strontium metaborate (SrB2O4) (No. 60) / r2SCAN / C<sub>V</sub> at 50 K 21.0 J/(mol K) / C<sub>V</sub> at 100 K 50.4 J/(mol K) / C<sub>V</sub> at 200 K 83.3 J/(mol K) / C<sub>V</sub> at 298 K 105.0 J/(mol K) / C<sub>V</sub> at 600 K 142.8 J/(mol K) / C<sub>V</sub> at 1000 K 160.3 J/(mol K)
SrAs<sub>2</sub>O<sub>6</sub> (No. 193) / r2SCAN / C<sub>V</sub> at 50 K 19.8 J/(mol K) / C<sub>V</sub> at 100 K 55.8 J/(mol K) / C<sub>V</sub> at 200 K 117.0 J/(mol K) / C<sub>V</sub> at 298 K 156.6 J/(mol K) / C<sub>V</sub> at 600 K 202.5 J/(mol K) / C<sub>V</sub> at 1000 K 216.0 J/(mol K)
chromium titanium oxide CrTi<sub>6</sub>O<sub>12</sub> (No. 2) / r2SCAN+U / C<sub>V</sub> at 50 K 27 J/(mol K) / C<sub>V</sub> at 100 K 106 J/(mol K) / C<sub>V</sub> at 200 K 260 J/(mol K) / C<sub>V</sub> at 298 K 348 J/(mol K) / C<sub>V</sub> at 600 K 435 J/(mol K) / C<sub>V</sub> at 1000 K 460 J/(mol K)
CdCrF6 (R-3) / r2SCAN+U / C<sub>V</sub> at 50 K 40.0 J/(mol K) / C<sub>V</sub> at 100 K 84.0 J/(mol K) / C<sub>V</sub> at 200 K 140.0 J/(mol K) / C<sub>V</sub> at 298 K 165.6 J/(mol K) / C<sub>V</sub> at 600 K 189.6 J/(mol K) / C<sub>V</sub> at 1000 K 196.0 J/(mol K)
platinum silicide PtSi<sub>2</sub> (No. 58) / r2SCAN / C<sub>V</sub> at 50 K 14.1 J/(mol K) / C<sub>V</sub> at 100 K 34.5 J/(mol K) / C<sub>V</sub> at 200 K 57.6 J/(mol K) / C<sub>V</sub> at 298 K 65.7 J/(mol K) / C<sub>V</sub> at 600 K 72.3 J/(mol K) / C<sub>V</sub> at 1000 K 73.8 J/(mol K)
AgMo<sub>3</sub>O<sub>6</sub>(PO<sub>4</sub>)<sub>2</sub> (No. 11) / r2SCAN+U / C<sub>V</sub> at 50 K 70 J/(mol K) / C<sub>V</sub> at 100 K 156 J/(mol K) / C<sub>V</sub> at 200 K 274 J/(mol K) / C<sub>V</sub> at 298 K 344 J/(mol K) / C<sub>V</sub> at 600 K 438 J/(mol K) / C<sub>V</sub> at 1000 K 474 J/(mol K)
calcium zinc oxide Ca<sub>2</sub>ZnO<sub>3</sub> (No. 36) / r2SCAN / C<sub>V</sub> at 50 K 16.8 J/(mol K) / C<sub>V</sub> at 100 K 51.6 J/(mol K) / C<sub>V</sub> at 200 K 101.4 J/(mol K) / C<sub>V</sub> at 298 K 123.6 J/(mol K) / C<sub>V</sub> at 600 K 142.2 J/(mol K) / C<sub>V</sub> at 1000 K 147.0 J/(mol K)
CuPt-ordered GaAlAs<sub>2</sub> (No. 160) / r2SCAN / C<sub>V</sub> at 50 K 23.2 J/(mol K) / C<sub>V</sub> at 100 K 52.0 J/(mol K) / C<sub>V</sub> at 200 K 80.8 J/(mol K) / C<sub>V</sub> at 298 K 90.0 J/(mol K) / C<sub>V</sub> at 600 K 97.2 J/(mol K) / C<sub>V</sub> at 1000 K 98.8 J/(mol K)
bixbyite-type thulium(III) sulfide (Tm2S3) / r2SCAN / C<sub>V</sub> at 50 K 33.0 J/(mol K) / C<sub>V</sub> at 100 K 71.0 J/(mol K) / C<sub>V</sub> at 200 K 105.0 J/(mol K) / C<sub>V</sub> at 298 K 115.0 J/(mol K) / C<sub>V</sub> at 600 K 122.0 J/(mol K) / C<sub>V</sub> at 1000 K 124.0 J/(mol K)
SrAlB<sub>3</sub>O<sub>7</sub> (No. 67) / r2SCAN / C<sub>V</sub> at 50 K 11 J/(mol K) / C<sub>V</sub> at 100 K 42 J/(mol K) / C<sub>V</sub> at 200 K 112 J/(mol K) / C<sub>V</sub> at 298 K 166 J/(mol K) / C<sub>V</sub> at 600 K 247 J/(mol K) / C<sub>V</sub> at 1000 K 278 J/(mol K)
iron(III) bromide (FeBr3) (No. 148) / r2SCAN+U+rVV10 / C<sub>V</sub> at 50 K 42.4 J/(mol K) / C<sub>V</sub> at 100 K 74.0 J/(mol K) / C<sub>V</sub> at 200 K 91.6 J/(mol K) / C<sub>V</sub> at 298 K 96.0 J/(mol K) / C<sub>V</sub> at 600 K 98.8 J/(mol K) / C<sub>V</sub> at 1000 K 99.6 J/(mol K) [measured: heat capacity = 96.9 J/(mol K) (298 K)]
nickel manganese oxide NiMn<sub>2</sub>O<sub>8</sub> (No. 147) / r2SCAN+U+rVV10 / C<sub>V</sub> at 50 K 37 J/(mol K) / C<sub>V</sub> at 100 K 89 J/(mol K) / C<sub>V</sub> at 200 K 155 J/(mol K) / C<sub>V</sub> at 298 K 192 J/(mol K) / C<sub>V</sub> at 600 K 243 J/(mol K) / C<sub>V</sub> at 1000 K 262 J/(mol K)